Computed values

At the r²SCAN with HSE06 band edges level, F at an interstitial site (F<sub>i</sub>) in B-tantalum pentoxide (No. 15) shows a (2+/3+) charge transition level above the VBM of 0.92 eV and a (2+/3+) charge transition level below the CBM of 3.77 eV.

According to r²SCAN with HSE06 band edges, Ni on the Ga site (NiGa) in Ga<sub>5</sub>As<sub>3</sub>S<sub>3</sub> (No. 25) (1a (0, 0, 0)) has a (-/0) charge transition level above the VBM of 0.48 eV, a (-/0) charge transition level below the CBM of 1.23 eV, a (2-/-) charge transition level above the VBM of 1.33 eV and a (2-/-) charge transition level below the CBM of 0.38 eV.

According to HSE, Sn on the Zn site complexed with Li on the Zn site (SnZn–LiZn) in zincite (zinc oxide) (remark: at or just beyond a band edge in HSE06) has a (0/+) charge transition level above the VBM of 2.78 eV and a (0/+) charge transition level below the CBM of -0.25 eV.

According to HSE, F on the S site (FS) in ordered Sb<sub>2</sub>Se<sub>1.5</sub>S<sub>1.5</sub> (No. 26) (site 2b, x/a = 0.5, y/b = 0.45, z/c = 0.27) has a (-/+) charge transition level above the VBM of 1.32 eV and a (-/+) charge transition level below the CBM of 0.17 eV.

According to DD-RSH-CAM, Be on the In site (BeIn) in bixbyite indium oxide (No. 206) (on the 24d position, fractional coordinates 0.28, 0, 0.25) has a (2+/3+) charge transition level above the VBM of 1.55 eV, a (2+/3+) charge transition level below the CBM of 2.14 eV, a (+/2+) charge transition level above the VBM of 1.84 eV, a (+/2+) charge transition level below the CBM of 1.85 eV, a (-/+) charge transition level above the VBM of 2.38 eV and a (-/+) charge transition level below the CBM of 1.32 eV.

At the r²SCAN with HSE06 band edges level, a vacancy on the Li sublattice (VLi) in LiTlNd<sub>2</sub>Mo<sub>4</sub>O<sub>16</sub> (No. 15) (remark: further charges may be stable; 4f levels left out) shows a (-/0) charge transition level above the VBM of 0.98 eV and a (-/0) charge transition level below the CBM of 2.83 eV.

At the HSE level, a vacancy on the Ge sublattice (VGe) in ordered GeTe<sub>0.875</sub>Se<sub>0.125</sub> (No. 160) (site 9b, x/a = 0.16, y/b = 0.84, z/c = 0.83) shows a (-/0) charge transition level above the VBM of 0.00 eV, a (-/0) charge transition level below the CBM of 0.62 eV, a (2-/-) charge transition level above the VBM of 0.00 eV and a (2-/-) charge transition level below the CBM of 0.62 eV.

According to HSE, antisite Sn on the Ta sublattice (SnTa) in thoreaulite (SnTa<sub>2</sub>O<sub>6</sub>) (remark: further charges may be stable) has a (-/0) charge transition level above the VBM of 0.35 eV and a (-/0) charge transition level below the CBM of 2.69 eV.

At the r²SCAN with HSE06 band edges level, interstitial Al in HfO2 (Pca21) (remark: further charges may be stable) shows a (+/3+) charge transition level above the VBM of 4.57 eV, a (+/3+) charge transition level below the CBM of 1.51 eV, a (-/+) charge transition level above the VBM of 4.95 eV and a (-/+) charge transition level below the CBM of 1.13 eV.

At the HSE level, F on the N site (FN) in melt-quenched amorphous Al<sub>50</sub>N<sub>50</sub> (mean value for the sites sampled) (remark: this method failed its lab check in oxides; a learned potential made the glass; the carrier often lies away from the defect) shows a (+/2+) charge transition level above the VBM of 2.48 eV, a (+/2+) charge transition level below the CBM of 1.04 eV, a (0/+) charge transition level above the VBM of 2.18 eV and a (0/+) charge transition level below the CBM of 1.33 eV.

According to r²SCAN with HSE06 band edges, Mn on Si's site in BaSi7P10 (P1) (site 1a at 0.41 0.3 0.74) (remark: further charges may be stable) has a (-/2+) charge transition level above the VBM of 0.42 eV, a (-/2+) charge transition level below the CBM of 0.96 eV, a (2-/-) charge transition level above the VBM of 1.30 eV and a (2-/-) charge transition level below the CBM of 0.08 eV.

According to r²SCAN with HSE06 band edges, B vacancy in Sr3B6O11F2 (P21) (site 2a at 0.1 0.86 0.94) has a (+/2+) charge transition level above the VBM of 0.92 eV, a (+/2+) charge transition level below the CBM of 6.32 eV, a (0/+) charge transition level above the VBM of 2.11 eV, a (0/+) charge transition level below the CBM of 5.13 eV, a (3-/2-) charge transition level above the VBM of 2.95 eV and a (3-/2-) charge transition level below the CBM of 4.29 eV.

According to HSE, Se on the I site (SeI) in rhombohedral bismuth triiodide (No. 148) (remark: further charges may be stable) has a (0/3+) charge transition level above the VBM of 0.66 eV, a (0/3+) charge transition level below the CBM of 2.42 eV, a (-/0) charge transition level above the VBM of 0.73 eV and a (-/0) charge transition level below the CBM of 2.35 eV.

According to r²SCAN with HSE06 band edges, a vacancy on the O sublattice (VO) in Mg<sub>2</sub>ZnO<sub>3</sub> (No. 164) (2d site at (1/3, 2/3, 0.83)) (remark: further charges may be stable) has a (+/2+) charge transition level above the VBM of 2.66 eV, a (+/2+) charge transition level below the CBM of 2.30 eV, a (0/+) charge transition level above the VBM of 2.97 eV and a (0/+) charge transition level below the CBM of 2.00 eV.

According to HSE, Cr on the Ge site (CrGe) in Cd<sub>2</sub>GeSiP<sub>4</sub> (No. 82) has a (-/0) charge transition level above the VBM of 0.94 eV, a (-/0) charge transition level below the CBM of 1.14 eV, a (2-/-) charge transition level above the VBM of 1.63 eV and a (2-/-) charge transition level below the CBM of 0.45 eV.

At the HSE level, N on the O site (NO) in SrAl<sub>2</sub>Sb<sub>2</sub>O<sub>7</sub> (No. 155) (18f site at (-0.0, 0.61, 0.07)) shows a (-/0) charge transition level above the VBM of 2.08 eV and a (-/0) charge transition level below the CBM of 2.29 eV.

At the HSE level, O on the N site (ON) in Sr<sub>3</sub>GaN<sub>3</sub> (No. 176) shows a (0/+) charge transition level above the VBM of 1.41 eV and a (0/+) charge transition level below the CBM of 0.02 eV.

According to DD-RSH-CAM, Li on Sr's site in Sr2BiScO6 (P21/c) (remark: further charges may be stable) has a (+/2+) charge transition level above the VBM of 1.66 eV, a (+/2+) charge transition level below the CBM of 3.35 eV, a (-/+) charge transition level above the VBM of 1.87 eV and a (-/+) charge transition level below the CBM of 3.14 eV.

At the r²SCAN+rVV10 with HSE06 band edges level, Hg vacancy in Ag2HgSnTe3S (Cm) (remark: further charges may be stable) shows a (2-/0) charge transition level above the VBM of 0.24 eV and a (2-/0) charge transition level below the CBM of 0.31 eV.

According to r²SCAN, B on the Ga site (BGa) in wurtzite gallium nitride (No. 186) has a (0/+) charge transition level above the VBM of -0.42 eV.

According to r²SCAN with HSE06 band edges, H at an interstitial site (H<sub>i</sub>) in TaVO<sub>5</sub> (No. 14) (remark: further charges may be stable) has a (0/+) charge transition level above the VBM of 3.19 eV and a (0/+) charge transition level below the CBM of 0.41 eV.

At the HSE level, H at an interstitial site (H<sub>i</sub>) in GaAl<sub>2</sub>As<sub>3</sub> (No. 9) shows a (-/+) charge transition level above the VBM of 0.95 eV and a (-/+) charge transition level below the CBM of 1.12 eV.

According to HSE, F on the Se site (FSe) in ordered Mg<sub>0.125</sub>Zn<sub>0.875</sub>Se (No. 216) (Wyckoff 16e, x = 0.13, y = 0.13, z = 0.13) has a (-/+) charge transition level above the VBM of 2.20 eV and a (-/+) charge transition level below the CBM of 0.29 eV.

At the r²SCAN with HSE06 band edges level, interstitial H in KBaYSi2O7 (P21/c) shows a (-/+) charge transition level above the VBM of 3.96 eV and a (-/+) charge transition level below the CBM of 2.52 eV.